Simulation summary

According to r²SCAN, NaHf$_{3}$TaC$_{3}$Se$_{2}$ (space group R3m, rhombohedral) has a unit cell volume (hexagonal axes, Z = 3) of 457.2 Å³.
According to r²SCAN, AgGaAl2 (space group R-3m) has a unit cell volume (hexagonal axes, 12 atoms) of 198.7 Å³.
At the r²SCAN level, NiGe2 (space group C2/m) shows a unit cell volume of 179.9 Å³, a number of formula units Z of 4 and a volume per atom of 14.99 Å³.
At the PET-OMat-S (machine-learned potential) level, CaCuSb (space group P6$_{3}$/mmc, hexagonal) shows a unit cell volume (Z = 2) of 141.3 Å³.
According to r²SCAN+rVV10, elpasolite K$_{2}$NaCoF$_{6}$ has a unit cell volume of 520.4 Å³ and a number of formula units Z of 4.
At the WC level, RbInSe (space group Cmcm, orthorhombic) shows a unit cell volume (Z = 4) of 372.1 Å³.
At the GGA-PBEsol level, Ga4NPAs2 (space group P-4m2) shows a unit cell volume of 150.0 Å³ and a number of formula units Z of 1.
At the r²SCAN level, Li$_{2}$TlCl$_{3}$ (space group Immm, orthorhombic) shows a unit cell volume of 269.6 Å³ and a number of atoms in the cell of 12.
According to GGA-PBE, VPd$_{3}$ (space group I4/mmm, tetragonal) has a unit cell volume (16 atoms) of 235.6 Å³ and a volume per atom of 14.72 Å³.
According to PET-MAD-S 1.6 (machine-learned potential), Zn$_{4}$S$_{2}$SeTe (space group Pm, monoclinic) has a unit cell volume of 180.3 Å³, a number of formula units Z of 1 and a volume per atom of 22.54 Å³.
At the DFT-LDA level, the rubidium potassium gold phosphide RbK4AuP2 (space group R-3m) shows a unit cell volume (hexagonal axes) of 673.2 Å³, a number of atoms in the cell of 24 and a volume per atom of 28.05 Å³.
According to GGA-PBEsol, ScZnIn (space group P-62m) has a unit cell volume (Z = 3) of 172.5 Å³.
According to SevenNet-l3i5 (machine-learned potential), Fe (space group Fm-3m) has a unit cell volume of 42.63 Å³, a number of atoms in the cell of 4 and a volume per atom of 10.66 Å³.
According to GGA-PBEsol, MgAl (space group Pmma) has a unit cell volume of 75.53 Å³, a number of atoms in the cell of 4 and a volume per atom of 18.88 Å³.
At the r²SCAN level, KLu$_{2}$CuO$_{4}$ (space group P-3m1, trigonal) shows a unit cell volume (8 atoms) of 118.6 Å³ and a volume per atom of 14.83 Å³.
According to rVV10, C22H24S2 (space group P-1) has a unit cell volume of 435.1 Å³ and a number of atoms in the cell of 48.
According to r²SCAN, perovskite Ti$_{3}$AlN has a unit cell volume (5 atoms) of 69.77 Å³ and a volume per atom of 13.95 Å³.
According to r²SCANh, BiScSe3 (space group Pnma) has a unit cell volume (Z = 4) of 544.0 Å³.
At the r²SCAN+U level, CuMnP$_{2}$O$_{7}$ (space group C2, monoclinic) shows a unit cell volume of 246.0 Å³, a number of formula units Z of 2 and a volume per atom of 11.18 Å³.
According to rev-vdW-DF2, HgF (space group I4/mmm, tetragonal) has a unit cell volume (8 atoms) of 152.3 Å³ and a volume per atom of 19.04 Å³.
According to rev-vdW-DF2, In$_{2}$Te$_{5}$ (space group C2/m, monoclinic) has a unit cell volume of 480.1 Å³, a number of formula units Z of 2 and a volume per atom of 34.29 Å³.
At the GGA-PBEsol level, Rb$_{2}$ZnGe (space group Cmcm, orthorhombic) shows a unit cell volume (16 atoms) of 536.4 Å³.
According to r²SCAN, Ge$_{6}$O (space group P-31m, trigonal) has a unit cell volume of 121.3 Å³ and a number of atoms in the cell of 7.
At the rVV10 level, RuCo3 (space group P-6m2) shows a unit cell volume of 47.68 Å³ and a number of formula units Z of 1.
At the vdW-DF2 level, skutterudite LaRu$_{4}$P$_{12}$ shows a unit cell volume of 583.4 Å³ and a number of formula units Z of 2.
According to HSEsol, LiO$_{2}$ (space group Fm-3m, cubic) has a unit cell volume (Z = 4) of 90.08 Å³ and a volume per atom of 7.506 Å³.
According to vdW-DF-cx, RbSn$_{2}$Br$_{5}$ (space group I4/mcm, tetragonal) has a unit cell volume (32 atoms) of 1012 Å³ and a volume per atom of 31.63 Å³.
According to r²SCAN, Pt$_{7}$Sn$_{3}$Se$_{12}$ (space group Pm, monoclinic) has a unit cell volume of 534.4 Å³ and a number of formula units Z of 1.
At the r²SCAN+U level, ZnCo$_{3}$Fe$_{8}$O$_{16}$ (space group P1, triclinic) shows a unit cell volume of 298.2 Å³ and a number of atoms in the cell of 28.
According to r²SCAN+rVV10, C$_{16}$H$_{20}$Br$_{6}$N$_{6}$O$_{2}$Re (space group P-1, triclinic) has a unit cell volume (Z = 1) of 613.0 Å³.
At the MACE-MPA-0 (machine-learned potential) level, Cs$_{2}$CdTiO$_{4}$ (space group I-4, tetragonal) shows a unit cell volume (16 atoms) of 342.0 Å³.
At the TM level, trirutile MgBi$_{2}$O$_{6}$ shows a unit cell volume of 232.0 Å³ and a number of formula units Z of 2.